We ran DFT-LDA on Cs3Bi2I6Cl3 (P-3m1) and found that its volume is 38.7 Å^3/atom.
When HfZr4In (P4/mmm) is calculated with WC, the calculated Eg is 0.00 eV.
We ran r2SCAN0 on ZrGeTe4 (Cmc2_1) and found that its formation energy per atom is -0.67 eV atom⁻¹.
We ran r2SCAN meta-GGA on Na3Li2AtO6 (C2/m) and found that its E_above_hull is 3 meV per atom, its calculated density is 4.78 g/cm³ and its DFT+SOC formation energy is -1.369 eV atom⁻¹.
We ran DFT-LDA on VGeSi (I4mm) and found that its calculated Eg is 0.00 eV.
We ran r2SCAN meta-GGA on Bi6SeO12 (R-3) (300 K) and found that its frequency below which phonons contribute 50% of κL is 39 cm^-1 and its frequency below which phonons contribute 90% of κL is 179 cm^-1.
We ran r2SCAN meta-GGA on Co3As (Cmcm) and found that its first-neighbor distance r(Co–As) is 2.33 Å and its closest Co–Co contact distance is 2.40 Å.
When a (111)-oriented full-Heusler Co2CrAl surface (terminated by half a plane of Al, with Co beneath) is calculated with r2SCAN meta-GGA, the WF is 4.47 eV.
We ran r2SCAN meta-GGA on tetragonal pentamolybdenum trisilicide and found that its spread of the SC gap Δ(k) over the FS (r2SCAN, incl. any SOC correction) is 40 %, its clean-limit λL (r2SCAN, SOC-corrected where applicable) is 70 nm, its coherence length ξ of the defect-free superconductor from r2SCAN, with any correction for spin-orbit interaction is 259 nm, its λ⟨ω²⟩ (r2SCAN, with any SOC correction) is 299 meV² and its logarithmic average phonon frequency ω_log in r2SCAN, including any spin-orbit correction is 22.0 meV.
We ran r2SCAN meta-GGA on a neutral vacant Ca site (next to 6 Ge) in CaInGe (P6_3/mmc) (calculated in a cell of 36 atoms) and found that its average outward displacement of the defect's nearest neighbors is 0.014 Å and its largest displacement of a host atom is 0.106 Å.
When CaY2Rh2 (P4/mbm) is calculated with r2SCAN meta-GGA, the mean Bader atomic volume of calcium is 15.9 Å3, the mean Bader atomic volume of yttrium is 16.8 Å3 and the mean Bader atomic volume of rhodium is 32.4 Å3.
When a TiRe(111)/Sn2S3(001) junction is calculated with r2SCAN+rVV10, the shortest distance across the interface is 2.29 Å and the dipole potential step across the interface is -0.29 eV.
When SrPbBr4 (C2/m) is calculated with r2SCAN+rVV10, the E_above_hull is 50 meV per atom, the cohesive energy is 3.52 eV atom⁻¹, the calculated density is 4.74 g/cm³ and the DFT+SOC formation energy is -1.640 eV atom⁻¹.
When Cd4MnTe5 (I-4) is calculated with r2SCAN+rVV10, the electric field gradient Vzz at Cd is -0.44 ×10²¹ V/m², the EFG asymmetry parameter η at the Cd site is 0.98, the electric field gradient Vzz at Mn is 0.086 ×10²¹ V/m², the EFG asymmetry parameter η at the Mn site is 0.00, the magnitude of CQ(Mn) is 0.689 MHz and the highest zero-field quadrupole resonance frequency of the Mn nuclei is 0.207 MHz.
When MgAgP (F-43m) is calculated with r2SCAN meta-GGA, the formation energy per atom is -0.41 eV atom⁻¹.
We ran r2SCAN+rVV10 with HSE06 band edges on Sn substituting for Sb in cubic potassium antimonide and found that its ZPL position for hole capture by a center of charge -1 is 1.18 eV, its Franck–Condon shift for hole capture at charge -1 is 0.29 eV, its average phonon energy for hole capture in charge state -1 is 15 meV, its lower-bound estimate of the Huang–Rhys parameter S for hole trapping in charge state -1 is 20.2, its classical energy barrier for hole capture by multiphonon emission at charge -1 is 0.66 eV and its peak photon energy emitted if hole capture by the -1 charge state is radiative is 0.88 eV.
When YScV2O8 (I-4m2) is calculated with r2SCAN meta-GGA, the Kurtz–Perry effective second-harmonic generation coefficient dKP is 1.62 pm/V, the largest nonlinear optical coefficient d with fundamental and second harmonic polarised in the same direction is 2.22 pm/V and the Miller's rule coefficient Δ is 0.045 pm/V.
When Si3Ge5O16 (P1) is calculated with r2SCAN meta-GGA (remark: doubtful), the directional harmonic mean hole mass ⟨1/mh*⟩⁻¹ is 3.792 m_0.
When Sc5HfN4 (C2/m) is calculated with r2SCAN meta-GGA, the optical absorption per unit volume of a small spherical particle in water between 400 and 700 nm is 29 μm²/μm³ and the optical absorption per unit volume of a small spherical particle in water between 700 and 1350 nm is 8.7 μm²/μm³.
We ran r2SCAN meta-GGA on PdTaO4 (Cmmm) and found that its formation energy per atom is -1.91 eV atom⁻¹.
We ran r2SCAN+rVV10 on C32H32Br2N4Pd (P-1) and found that its m*_DOS (electrons) is 12 m_0, its conduction band effective density of states Nc at 300 K is 1e+21 per cm³, its spacing of the two lowest CBs is 0.50 eV, its effective mass of holes is 40 m_0, its m*_DOS,h is 10 m_0 and its effective valence band density of states (300 K) is 8.1e+20 per cm³.
We ran r2SCAN+rVV10 with HSE06 band edges on Ag2F(01-11)/Ba2PdF6(100) (remark: this method failed a lab check: a barrier's change between two metals on one substrate) and found that its Schottky barrier to the conduction band is 1.78 eV and its Schottky barrier to the valence band is 2.25 eV.
When a neutral vacant Ba site in BaLaGaO4 (P2_12_12_1) (Ba-rich limit) is calculated with r2SCAN meta-GGA, the ΔM_tot is 0.0 μB.
When Sc6FeAs2 (P-62m) is calculated with r2SCAN meta-GGA, the local magnetic moment on Fe is 2.25 μB.
When Rb2Cd2PBi (P4mm) is calculated with DFT (PBEsol), the bulk elastic modulus is 23 GPa.
We ran r2SCAN meta-GGA on BaAlPaO5 (C2/c) and found that its electron effective mass at 6° from the c axis is 18 m_0 and its mn* at 6° to the bc-plane normal is 32 m_0.
When Tl2MnTi2S6 (C2/m) is calculated with r2SCAN meta-GGA, the effective valence band density of states (300 K) is 2.8e+19 per cm³, the separation of the two highest valence bands in the VBM spin channel is 0.17 eV and the energy spacing ΔE between the α- and β-spin valence-band tops is 0.29 eV.
When Mg on Cu's site in Cu2SiTe3 (Cc) (site 4a at 0 0.09 0) is calculated with HSE06 hybrid DFT, the transition level ε(0/+) measured from the VBM is 0.84 eV and the transition level ε(0/+) measured down from the CBM is 0.03 eV.
We ran HSE06 hybrid DFT on CaGeF6 (Fm-3m) and found that its conduction-band effective mass is 0.63 m_0.
We ran DFT (PBEsol) on a (103)-oriented Nb5Cu surface (P4/mmm) and found that its specific surface energy is 2.31 J m⁻².
We ran r2SCAN+D3(BJ)-ATM on Mo substituting for Ga in GaS (gallium(II) sulfide) (R-3m) (substitution level 1/14) and found that its substitution energy E_sub is 3.09 eV.
When CdBeSe2 (Cm) is calculated with r2SCAN meta-GGA, the E_above_hull is 55 meV per atom, the cohesive energy is 3.28 eV atom⁻¹ and the calculated density is 5.20 g/cm³.